Computed values

With hybrid DFT (HSE06), we obtain for Zr5VAu2 [#115] (remark: not the ground state) a lowest optical phonon frequency at Γ (imaginary shown as negative) of 89.96 cm-1.
With TASK, we obtain for MgZn3SeTe2S [#6] a directional harmonic mean hole mass ⟨1/m_h*⟩⁻¹ of 0.373 m_e.
Calculations on TlPbUCl6 [#163] with r2SCAN+U yield an unsigned on-site spin magnetic moment (U, w/ SOC) of 2.61 μB and a net spin magnetic moment including spin–orbit interaction of 2.90 μB per formula unit.
With Boltzmann equation in r2SCAN, with Ca's mass set to 207.2, we obtain for CaTi2O5 [#59] (temperature: 300, mass of: Ca, mass: 207.2) a wave-like tunneling fraction of the lattice thermal conductivity at 300 K from the Boltzmann transport equation in r2SCAN with the mass of one element altered of 8.10 %, a r2SCAN BTE 4ph share of heat-carrying phonon scattering at T = 300 K with mass substitution on one element of 6.6 %, a phonon mean free path at 50% cumulative lattice thermal conductivity at 300 K (BTE, r2SCAN, one element's mass changed) of 19.2 nm, a κ_ph,a (300 K, r2SCAN BTE, modified mass for one atomic species) of 6.23 W/(m K), a b-direction κ_ph at 300 K from the Peierls–Boltzmann equation at the r²SCAN level, with one element assigned a different atomic mass of 3.53 W/(m K) and a c-axis lattice thermal conductivity at 300 K from the Boltzmann transport equation in r2SCAN with the atomic mass of one element altered of 3.64 W/(m K).
Calculations on Pd3Bi [#139] with DFT (r2SCAN) yield a calculated VBM–CBM gap of 0.0 eV.
Calculations on Hf4BCS2 [#10] with DFT (r2SCAN) yield an E_form of -1.4 eV atom⁻¹.
Calculations on In(SeO3)Cl [#61] with r2SCAN+rVV10 yield a c_v at 298 K of 0.432 J/(g K).
With DFT (r2SCAN), we obtain for V3W2Cr [Cmmm] (remark: metallic, and in good metals electrons carry most of the heat) a Pugh's ratio B/G of 2.55, a longitudinal sound velocity of 5.18 km/s, a shear wave velocity of 2.63 km/s, an average sound velocity of 2.95 km/s, a T_D of 364 K and a κ_ph,min of 1.0 W/(m K).
Calculations on BaCdTe2 [I-4m2] with DFT (r2SCAN) yield an E_form of -1.2 eV atom⁻¹.
Calculations on the (100) surface of TiWMn2 [Fm-3m] (no spin) with DFT (r2SCAN) yield an E_surf of 3.9 J/m^2.
Calculations on Ca5Zn4In [#123] with DFT (r2SCAN) yield a wavelength of the dip in reflectivity of 630 nm and a dip reflectivity R_dip of 49 %.
With dielectric-dependent PBE0, we obtain for amorphous Mg0.9La0.1O1.05 on 4H-SiC (remark: a learned potential made the glass) a calculated gate dielectric bandgap of 5.621 eV.
Calculations on Ag6TaVSe8 [#115] with r2SCAN+rVV10 yield a m_e* (∥ ab) of 9.7 m_e and an electron effective mass m_e* along the c direction of 1.9 m_e.
With r2SCAN+rVV10, we obtain for Pb2ScPaS6 [#146] a first-neighbor distance r(Sc–S) of 2.55 angstrom, a first-neighbor distance r(Pa–S) of 2.62 angstrom and a first-neighbor distance r(Pb–S) of 2.96 angstrom.
Calculations on GaAl7N8 [Cm] (at 300 K) with DFT (r2SCAN) yield a lattice contribution to the thermal conductivity parallel to a of 120 W/(m K), a κ_L along b of 150 W/(m K) and a κ_L,c of 140 W/(m K).
Calculations on Y4MgAl2 [R-3m] with DFT (r2SCAN) yield an E_form of -0.2 eV atom⁻¹.